DFT results

K₂BaS₁₂O₁₂ (P2/c)
functional: r²SCAN
energy above hull (E_hull): 47 meV per atom
E_coh: 4.01 eV atom⁻¹
ρ: 2.40 g/cm^3

Rb3CrCl6 (R-3c)
functional: r2SCAN+U+rVV10
energy above hull (E_hull): 9 meV per atom
ρ: 2.82 g/cm^3

potassium metaphosphate (P2₁/c)
functional: r²SCAN
energy above hull (E_hull): 0.0 meV per atom
E_coh: 5.00 eV atom⁻¹
ρ: 2.47 g/cm^3
lab value: KPO3 (phase not stated): density = 2.392 g/cm³

Tl₂YPuO₆ (Fm3̄m)
functional: r²SCAN
energy above hull (E_hull): 121 meV per atom
E_coh: 5.15 eV atom⁻¹
ρ: 8.83 g/cm^3
energy of formation including the spin-orbit interaction: -2.319 eV atom⁻¹